Crystal, Space group, Method, Remark, Result
V₆GeSi, No. 200, DFT (r2SCAN), -, magnetic Curie temperature 11 K; mean-field ordering temperature 21 K; T_CW 21 K; magnon bandwidth 93 meV
BaAgRu2O8, C2/m, DFT (r2SCAN), -, magnetic Curie temperature 84 K; mean-field ordering temperature 108 K; T_CW 108 K; magnon bandwidth 56 meV
WP2O7, P21, r2SCAN+U, -, magnetic Curie temperature 6.5 K; mean-field ordering temperature 10 K; T_CW 10 K; magnon bandwidth 5.0 meV; magnon stiffness 9.4 meV Å²; exchange stiffness parameter 0.05 pJ/m
VCrMn2, P4/mmm, DFT (r2SCAN), "may be wrong, to judge by measurements", magnetic Curie temperature 2930 K; mean-field ordering temperature 3780 K; T_CW -5480 K; magnon bandwidth 950 meV